DFT results

AgCd2GaSe4 (Cm) was studied in r2SCAN+rVV10, where its magnetic moment per formula unit equals 0.00 μB. CuHg(SeO3)2 (P21/c) was studied in PBE0 (remark: in its own antiferromagnetic order), where its magnetic moment equals 0.00 μB per formula unit. Within HSEsol, RbPt2S3 (P-3m1) is found to have a magnetic moment of 0.00 μB per formula unit. CdAlO2 (R-3m) was studied in r2SCAN+U, where its magnetic moment equals 0.00 μB per formula unit. Within DFT (r2SCAN), Mg2AlGe2P5 (P21) is found to have a total magnetic moment of 0.00 μB per formula unit. Co2GeSi (P21/m) was studied in DFT-PBE (remark: another spin order may be lower), where its net magnetic moment per formula unit equals 0.53 μB. Within r2SCAN+rVV10, Tl3LaPu2Se6 (C2/m) is found to have a magnetic moment per formula unit of 0.00 μB. BaHF3 (Pna21) was studied in DFT-PBE, where its net moment equals 0.00 μB/formula unit. Within rev-vdW-DF2, orthorhombic LaFeO3 (Pnma) is found to have a total magnetic moment per formula unit of 2.99 μB. BaNi2P4 (I4/mmm) was studied in DFT-PBEsol, where its net moment equals 0.00 μB per formula unit. Co2ZrO5 (Cmcm) was studied in PBE+U, where its net moment per formula unit equals 0.00 μB. Within r2SCAN+U, CoGa2O5 (C2/m) is found to have a net moment of 0.00 μB/formula unit. ZnNiF5 (P21/c) was studied in r2SCAN+U, where its magnetic moment equals 0.00 μB per formula unit. Within HSE12s, delafossite SmCuO2 (remark: other calculations of this phase find no net moment) is found to have a net magnetic moment of 5.0 μB per formula unit. Ag2TaSbO6 (Imm2) was studied in DFT (r2SCAN), where its magnetic moment equals 0.00 μB/formula unit. Within DFT (r2SCAN), Pm2InTe (Fm-3m) (remark: 4f moments left out; the magnetic order is undecided) is found to have a total spin moment of 0.13 μB per formula unit. Within DFT (r2SCAN), Pd2NiAu (P4/mmm) (remark: other calculations of this phase find no net moment) is found to have a total magnetic moment of 1.54 μB/formula unit. W2Ru7Co (P3m1) was studied in v2-sregTM (remark: another spin order may be lower), where its magnetic moment per formula unit equals 0.66 μB. Within DFT (r2SCAN), SrAgCu2F8 (I-4) is found to have a net moment per formula unit of 1.00 μB. USiS (P4/nmm) was studied in DFT (r2SCAN) (remark: other calculations of this phase find no net moment), where its total magnetic moment per formula unit equals 2.24 μB. K4MgMn3F12 (Im-3m) was studied in PBE+U (remark: another spin order may be lower), where its total magnetic moment equals 5.0 μB per formula unit. Within DFT (r2SCAN), Sc2Fe (P-1) is found to have a magnetic moment of 0.00 μB per formula unit. Within DFT (r2SCAN), NaCd3O4 (Cmmm) is found to have a net magnetic moment of 1.00 μB per formula unit. Within DFT (LDA), alabandite (MnS) (remark: not the ground state) is found to have a net moment of 3.47 μB/formula unit.